First-principles data

colquiriite-type LiCaCrF6
functional: r²SCAN+U
energy of formation: -3.51 eV/atom